With r2SCAN+rVV10, we obtain for monoclinic Tl3La2ScTe6 (C2/m, No. 12) an electrons per atom (filled shells, Tl 6s) of 1.9, a band centre from the valence band top (filled shells, Tl 6s) of -5.21 eV, an electrons per atom (filled shells, Tl 6p) of 1.0, an electrons per atom (filled shells, La 5d) of 1.8, an electrons per atom (filled shells, La 4f) of 0.2 and a band centre from the valence band top (filled shells, La 4f) of -1.72 eV. With r2SCAN meta-GGA, we obtain for tetragonal LaPtAl2Si (I4mm, No. 107) an electrons per atom (filled shells, La 5d) of 2.3, a band centre from the Fermi level (filled shells, La 5d) of -2.70 eV, an electrons per atom (filled shells, La 4f) of 0.2, a band centre from the Fermi level (filled shells, La 4f) of -1.95 eV, an electrons per atom (filled shells, Pt 5d) of 9.0 and a band centre from the Fermi level (filled shells, Pt 5d) of -4.23 eV. With r2SCAN+rVV10, we obtain for monoclinic C11H19NO8 (P2_1, No. 4) an electrons per atom (filled shells, C 2p) of 2.6, a band centre from the valence band top (filled shells, C 2p) of -6.03 eV, an electrons per atom (filled shells, H 1s) of 0.6, a band centre from the valence band top (filled shells, H 1s) of -6.20 eV, an electrons per atom (filled shells, O 2p) of 4.7 and a band centre from the valence band top (filled shells, O 2p) of -4.34 eV. With r2SCAN meta-GGA, we obtain for monoclinic ordered Ta2.5Nb0.5C2 (C2/m, No. 12) an electrons per atom (filled shells, Ta 5d) of 3.8, a band centre from the Fermi level (filled shells, Ta 5d) of -3.36 eV, an electrons per atom (filled shells, Nb 4d) of 3.9, an electrons per atom (filled shells, C 2p) of 3.3 and a band centre from the Fermi level (filled shells, C 2p) of -4.90 eV. Calculations on cubic Rb2NaCeAt6 (Fm-3m, No. 225) with r2SCAN+rVV10 yield an electrons per atom (filled shells, Rb 4p) of 6.0, a band centre from the valence band top (filled shells, Rb 4p) of -11.94 eV, an electrons per atom (filled shells, Ce 5d) of 1.8, a band centre from the valence band top (filled shells, Ce 5d) of -3.07 eV, an electrons per atom (filled shells, Ce 4f) of 1.3 and a band centre from the valence band top (filled shells, Ce 4f) of -0.20 eV. With r2SCAN meta-GGA, we obtain for orthorhombic ZrZnAl4 (Cmmm, No. 65) an electrons per atom (filled shells, Zr 4d) of 3.7, a band centre from the Fermi level (filled shells, Zr 4d) of -2.30 eV, an electrons per atom (filled shells, Zn 3d) of 9.9, a band centre from the Fermi level (filled shells, Zn 3d) of -7.70 eV, an electrons per atom (filled shells, Al 3p) of 2.2 and a band centre from the Fermi level (filled shells, Al 3p) of -4.16 eV. With r2SCAN+rVV10, we obtain for monoclinic In2HfF6 (C2/m, No. 12) an electrons per atom (filled shells, In 5s) of 1.7, a band centre from the valence band top (filled shells, In 5s) of -1.91 eV, an electrons per atom (filled shells, In 5p) of 0.6, a band centre from the valence band top (filled shells, In 5p) of -3.92 eV, an electrons per atom (filled shells, Hf 5d) of 1.5 and a band centre from the valence band top (filled shells, Hf 5d) of -6.13 eV. Calculations on hexagonal YSnO2N (P6_3cm, No. 185) with r2SCAN meta-GGA yield an electrons per atom (filled shells, O 2p) of 5.0, a band centre from the valence band top (filled shells, O 2p) of -2.04 eV, an electrons per atom (filled shells, N 2p) of 4.3 and a band centre from the valence band top (filled shells, N 2p) of -1.90 eV. With r2SCAN meta-GGA, we obtain for monoclinic MgGa2TeS6 (C2/c, No. 15) an electrons per atom (filled shells, S 3p) of 4.7 and a band centre from the valence band top (filled shells, S 3p) of -2.42 eV. Calculations on monoclinic VCr4Ga (C2/m, No. 12) with r2SCAN meta-GGA yield an electrons per atom (filled shells, V 3d) of 3.9, a band centre from the Fermi level (filled shells, V 3d) of -1.44 eV, an electrons per atom (filled shells, Cr 3d) of 5.1, a band centre from the Fermi level (filled shells, Cr 3d) of -1.93 eV, an electrons per atom (filled shells, Ga 4s) of 1.1 and a band centre from the Fermi level (filled shells, Ga 4s) of -7.05 eV. With r2SCAN meta-GGA, we obtain for hexagonal ThRu3Si2 (P6/mmm, No. 191) an electrons per atom (filled shells, Si 3p) of 2.6 and a band centre from the Fermi level (filled shells, Si 3p) of -3.96 eV. With r2SCAN meta-GGA, we obtain for CaAu8In3 (R3m) an electrons per atom (filled shells, Au 5d) of 9.7, a band centre from the Fermi level (filled shells, Au 5d) of -4.67 eV, an electrons per atom (filled shells, In 5s) of 1.5, a band centre from the Fermi level (filled shells, In 5s) of -4.94 eV, an electrons per atom (filled shells, In 5p) of 2.2 and a band centre from the Fermi level (filled shells, In 5p) of -3.54 eV. Calculations on RhCu6Au2 (P6/mmm) with r2SCAN meta-GGA yield an electrons per atom (filled shells, Rh 4d) of 8.5, a band centre from the Fermi level (filled shells, Rh 4d) of -2.26 eV, an electrons per atom (filled shells, Cu 3d) of 9.8, a band centre from the Fermi level (filled shells, Cu 3d) of -2.63 eV, an electrons per atom (filled shells, Au 5d) of 9.7 and a band centre from the Fermi level (filled shells, Au 5d) of -4.94 eV. With r2SCAN+rVV10, we obtain for C15H11F2NO (P-1) an electrons per atom (filled shells, C 2p) of 2.7, a band centre from the valence band top (filled shells, C 2p) of -5.31 eV, an electrons per atom (filled shells, H 1s) of 0.7, a band centre from the valence band top (filled shells, H 1s) of -6.09 eV, an electrons per atom (filled shells, O 2p) of 4.6 and a band centre from the valence band top (filled shells, O 2p) of -3.70 eV. With r2SCAN+U, we obtain for trigonal Sr3Fe2VO9 (P-3m1, No. 164) an electrons per atom (filled shells, Fe 3d) of 5.6, a band centre from the Fermi level (filled shells, Fe 3d) of -6.14 eV, an electrons per atom (filled shells, V 3d) of 2.8, a band centre from the Fermi level (filled shells, V 3d) of -4.50 eV, an electrons per atom (filled shells, O 2p) of 5.1 and a band centre from the Fermi level (filled shells, O 2p) of -2.95 eV. Calculations on orthorhombic Hf5Ru6Zn (Immm, No. 71) with r2SCAN meta-GGA yield an electrons per atom (filled shells, Hf 5d) of 2.9, a band centre from the Fermi level (filled shells, Hf 5d) of -2.64 eV, an electrons per atom (filled shells, Ru 4d) of 7.5, a band centre from the Fermi level (filled shells, Ru 4d) of -2.25 eV, an electrons per atom (filled shells, Zn 3d) of 10 and a band centre from the Fermi level (filled shells, Zn 3d) of -6.68 eV. Calculations on TlAgTeO3 (Iba2) with r2SCAN+rVV10 yield an electrons per atom (filled shells, Te 5s) of 1.3, a band centre from the valence band top (filled shells, Te 5s) of -8.67 eV, an electrons per atom (filled shells, Te 5p) of 2.0, a band centre from the valence band top (filled shells, Te 5p) of -4.37 eV, an electrons per atom (filled shells, O 2p) of 5.0 and a band centre from the valence band top (filled shells, O 2p) of -2.97 eV. With r2SCAN meta-GGA, we obtain for K2OsO2Cl4 (I4/mmm) an electrons per atom (filled shells, K 3p) of 6.0, a band centre from the valence band top (filled shells, K 3p) of -12.30 eV, an electrons per atom (filled shells, Os 5d) of 5.4, a band centre from the valence band top (filled shells, Os 5d) of -4.21 eV, an electrons per atom (filled shells, O 2p) of 4.6 and a band centre from the valence band top (filled shells, O 2p) of -3.10 eV. Calculations on ScPdAl (Pnma) with r2SCAN meta-GGA yield an electrons per atom (filled shells, Sc 3d) of 1.7, a band centre from the Fermi level (filled shells, Sc 3d) of -2.15 eV, an electrons per atom (filled shells, Pd 4d) of 9.3, a band centre from the Fermi level (filled shells, Pd 4d) of -4.09 eV, an electrons per atom (filled shells, Al 3p) of 2.5 and a band centre from the Fermi level (filled shells, Al 3p) of -2.92 eV. Calculations on tetragonal Ca2HfRh4As3 (P-4m2, No. 115) with r2SCAN meta-GGA yield an electrons per atom (filled shells, As 4p) of 3.8 and a band centre from the Fermi level (filled shells, As 4p) of -4.37 eV. Calculations on tetragonal Sc4ZrCu (P4/mmm, No. 123) with r2SCAN meta-GGA yield an electrons per atom (filled shells, Sc 3d) of 1.8, a band centre from the Fermi level (filled shells, Sc 3d) of -1.13 eV, an electrons per atom (filled shells, Zr 4d) of 3.3, a band centre from the Fermi level (filled shells, Zr 4d) of -1.11 eV, an electrons per atom (filled shells, Cu 3d) of 9.7 and a band centre from the Fermi level (filled shells, Cu 3d) of -3.45 eV. Calculations on orthorhombic BaY2Te4 (Cmcm, No. 63) with r2SCAN+rVV10 yield an electrons per atom (filled shells, Ba 5p) of 6.0, a band centre from the valence band top (filled shells, Ba 5p) of -13.13 eV, an electrons per atom (filled shells, Y 4d) of 1.8, an electrons per atom (filled shells, Te 5s) of 1.7, a band centre from the valence band top (filled shells, Te 5s) of -10.38 eV and an electrons per atom (filled shells, Te 5p) of 4.8. Calculations on cubic MgCoNiGa (F-43m, No. 216) with r2SCAN meta-GGA yield an electrons per atom (filled shells, Co 3d) of 8.0, a band centre from the Fermi level (filled shells, Co 3d) of -1.75 eV, an electrons per atom (filled shells, Ni 3d) of 9.0, a band centre from the Fermi level (filled shells, Ni 3d) of -1.82 eV, an electrons per atom (filled shells, Ga 4s) of 1.4 and a band centre from the Fermi level (filled shells, Ga 4s) of -7.25 eV. With r2SCAN meta-GGA, we obtain for rhombohedral K4La3BiO8 (R-3m, No. 166) an electrons per atom (filled shells, K 3p) of 5.9, a band centre from the valence band top (filled shells, K 3p) of -12.96 eV, an electrons per atom (filled shells, La 5d) of 1.2, a band centre from the valence band top (filled shells, La 5d) of -2.10 eV, an electrons per atom (filled shells, La 4f) of 0.2 and a band centre from the valence band top (filled shells, La 4f) of -1.25 eV. With r2SCAN+rVV10, we obtain for triclinic C6H10N4O4 (P-1, No. 2) an electrons per atom (filled shells, N 2p) of 3.4 and a band centre from the valence band top (filled shells, N 2p) of -5.48 eV. Calculations on HfZrC2 (R-3m) with r2SCAN meta-GGA yield an electrons per atom (filled shells, Hf 5d) of 2.7, an electrons per atom (filled shells, Zr 4d) of 2.7, an electrons per atom (filled shells, C 2p) of 3.3 and a band centre from the Fermi level (filled shells, C 2p) of -2.70 eV. Calculations on orthorhombic TlLa3O6 (Cmc2_1, No. 36) with r2SCAN meta-GGA yield an electrons per atom (filled shells, La 4f) of 0.2, a band centre from the valence band top (filled shells, La 4f) of -0.87 eV, an electrons per atom (filled shells, O 2p) of 4.8 and a band centre from the valence band top (filled shells, O 2p) of -1.23 eV. Calculations on hexagonal Y2Rh3Ge (P6_3/mmc, No. 194) with r2SCAN meta-GGA yield an electrons per atom (filled shells, Ge 4p) of 2.7 and a band centre from the Fermi level (filled shells, Ge 4p) of -3.83 eV. Calculations on LaPd2BiAs (P4/nmm) with r2SCAN meta-GGA yield an electrons per atom (filled shells, As 4p) of 3.5 and a band centre from the Fermi level (filled shells, As 4p) of -3.78 eV. With r2SCAN meta-GGA, we obtain for monoclinic Sc6Ge2PS3 (C2/m, No. 12) an electrons per atom (filled shells, Sc 3d) of 1.8, a band centre from the Fermi level (filled shells, Sc 3d) of -2.95 eV, an electrons per atom (filled shells, Ge 4s) of 1.4, a band centre from the Fermi level (filled shells, Ge 4s) of -8.53 eV, an electrons per atom (filled shells, Ge 4p) of 3.3 and a band centre from the Fermi level (filled shells, Ge 4p) of -1.99 eV. With r2SCAN meta-GGA, we obtain for monoclinic AgTaF6 (C2/m, No. 12) an electrons per atom (filled shells, Ag 4d) of 10, a band centre from the valence band top (filled shells, Ag 4d) of -0.59 eV, an electrons per atom (filled shells, Ta 5d) of 2.0, a band centre from the valence band top (filled shells, Ta 5d) of -5.77 eV, an electrons per atom (filled shells, F 2p) of 5.5 and a band centre from the valence band top (filled shells, F 2p) of -4.35 eV. Calculations on monoclinic CrTe2I (C2/m, No. 12) with r2SCAN+rVV10 yield an electrons per atom (filled shells, I 5p) of 5.3 and a band centre from the valence band top (filled shells, I 5p) of -3.13 eV.